* trigonal Ti3Co5Ga2Al (P3m1, No. 156): PBE magnetic moment per formula unit 0.00 μB
* monoclinic MnGaSe2Cl (P2/m, No. 10): PBE (remark: not the ground state) magnetic moment per formula unit 4.86 μB
* rhombohedral Rh3Co4 (R3m, No. 160): r²SCAN (remark: another spin order may be lower) magnetic moment per formula unit 9.90 μB
* tetragonal GdTi2Ir2 (I4/mmm, No. 139): HSE06 (remark: another spin order may be lower) magnetic moment per formula unit 8.31 μB
* tetragonal Ti5N4 (I4/m, No. 87): PBEsol magnetic moment per formula unit 0.00 μB
* Hf2Ga (I4/mcm): r²SCAN magnetic moment per formula unit 0.00 μB
* cubic TaIrCo4 (F-43m, No. 216): HSE06 (remark: doubtful: the run may have ended in a false, metastable or unconverged electronic or spin state) magnetic moment per formula unit 8.01 μB
* Mn2PN4 (Fd-3m): r²SCAN magnetic moment per formula unit 5.0 μB
* orthorhombic MgCuHfO4 (Imma, No. 74): HSE06 (remark: another spin order may be lower) magnetic moment per formula unit 1.00 μB
* rhombohedral CrRuO3 (R3c, No. 161): HSE06 (remark: not the ground state) magnetic moment per formula unit 0.00 μB
* monoclinic ZnMn4Fe2O7 (C2/m, No. 12): r2SCAN+U magnetic moment per formula unit 0.00 μB
* orthorhombic Sr5Pb3TeBr14 (Imm2, No. 44): HSE06+D3 magnetic moment per formula unit 0.00 μB
* orthorhombic RbNaNiP2 (Cmcm, No. 63): r²SCAN magnetic moment per formula unit 0.00 μB
* orthorhombic Sc2CoPtGa4 (Amm2, No. 38): r²SCAN magnetic moment per formula unit 0.00 μB
* tetragonal Sr4CdTl3 (I4/mmm, No. 139): r2SCAN+rVV10 magnetic moment per formula unit 0.00 μB
* tetragonal Ti6C2N (P42/mnm, No. 136): r²SCAN magnetic moment per formula unit 0.00 μB
* Ba2LuO4 (I4/mmm): r²SCAN magnetic moment per formula unit 1.00 μB
* CuCl2 (I-42d): r2SCAN+U magnetic moment per formula unit 0.00 μB
* diopside (CaMgSi2O6) (C2/c): r²SCAN magnetic moment per formula unit 0.00 μB
* AgAuGeSe3 (Cc): r²SCAN magnetic moment per formula unit 0.00 μB
* hexagonal ScPd2Al (P63/mmc, No. 194): r²SCAN magnetic moment per formula unit 0.00 μB
* monoclinic CoFCl (P21/m, No. 11): LDA (remark: another spin order may be lower) magnetic moment per formula unit 3.0 μB
* rock-salt manganese telluride (Fm-3m, No. 225): PBEsol (remark: not the ground state) magnetic moment per formula unit 4.53 μB
* monoclinic CrTaMoO6 (C2/c, No. 15): r2SCAN+U magnetic moment per formula unit 5.00 μB
* dolomite-type MgSn(BO3)2: HSE06 magnetic moment per formula unit 0.00 μB
* cubic diruthenium phosphide (Ru2P) (Fm-3m, No. 225): r²SCAN magnetic moment per formula unit 0.00 μB
* triclinic Ni(AsF6)2 (P-1, No. 2): r2SCAN+U+rVV10 magnetic moment per formula unit 0.00 μB
* Sr8Ir4Fe3Co (R3m): PBEsol+SOC (remark: another spin order may be lower) magnetic moment per formula unit 9.97 μB
* trigonal ZrTa2S6 (P-31m, No. 162): r2SCAN+rVV10 magnetic moment per formula unit 0.00 μB
* monoclinic FePt2Ni (P2/m, No. 10): LDA (remark: another spin order may be lower) magnetic moment per formula unit 4.21 μB
* trigonal Hf2NH (P3m1, No. 156): r²SCAN magnetic moment per formula unit 0.00 μB
* Ba2Rh (C2/m): r2SCAN+rVV10 magnetic moment per formula unit 0.15 μB